crystal	space group	theory	remark	harmonic mean of the directional hole effective masses [m_0]
CsCl3	R-3m	r2SCAN+rVV10+SOC	doubtful	3.823